Simulation summary

| Formula | Symmetry | Case | Method | Result |
|---|---|---|---|---|
| rhombohedral Dy₄P₃ | R3̄m | - | r2SCAN | phonon-limited resistivity at 300 K along the most conductive direction (r2SCAN, with any spin-orbit correction) 20.42 μΩ·cm |
| trigonal CoCuAl₃ | P3m1 | spin-orbit: if heavy | r2SCAN | phonon-limited resistivity at 300 K along the most conductive direction (r2SCAN, with any spin-orbit correction) 11.45 μΩ·cm; resistivity anisotropy ρ_max/ρ_min (r2SCAN, with any spin-orbit correction) 1.12; electrical resistivity due to phonon scattering at 77 K in the Ziman approximation, using r2SCAN with any correction for spin-orbit interaction 1.00 μΩ·cm; relative increase in electron-phonon resistivity with temperature at 300 K in r²SCAN (spin-orbit correction included, if any) 0.412 % per K; Drude momentum relaxation time of electrons at 300 K in r2SCAN, with any spin-orbit coupling correction included 33.5 fs; ħω_p (r²SCAN) 3.44 eV |
| trigonal LiTi₂CO₂ | P3̄m1 | spin-orbit: if heavy | r2SCAN | phonon-limited resistivity at 300 K along the most conductive direction (r2SCAN, with any spin-orbit correction) 16.23 μΩ·cm; resistivity anisotropy ρ_max/ρ_min (r2SCAN, with any spin-orbit correction) 42.90; electrical resistivity due to phonon scattering at 77 K in the Ziman approximation, using r2SCAN with any correction for spin-orbit interaction 1.04 μΩ·cm; phonon-limited (1/ρ)(dρ/dT) at T = 300 K 0.481 % per K; Drude momentum relaxation time of electrons at 300 K in r2SCAN, with any spin-orbit coupling correction included 11.3 fs; bare plasma frequency from the r2SCAN functional, after any correction for spin-orbit effects 4.25 eV |
| Ti₂InC MAX phase | - | spin-orbit: if heavy | r2SCAN | phonon-limited resistivity at 300 K along the most conductive direction (r2SCAN, with any spin-orbit correction) 8.74 μΩ·cm; resistivity anisotropy ρ_max/ρ_min (r2SCAN, with any spin-orbit correction) 4.82; electrical resistivity due to phonon scattering at 77 K in the Ziman approximation, using r2SCAN with any correction for spin-orbit interaction 1.05 μΩ·cm; relative increase in electron-phonon resistivity with temperature at 300 K in r²SCAN (spin-orbit correction included, if any) 0.430 % per K; Drude momentum relaxation time of electrons at 300 K in r2SCAN, with any spin-orbit coupling correction included 31.4 fs; ħω_p (r²SCAN) 3.62 eV |
| tetragonal NbMo₇ | P4/mmm | - | r2SCAN | phonon-limited resistivity at 300 K along the most conductive direction (r2SCAN, with any spin-orbit correction) 6.75 μΩ·cm |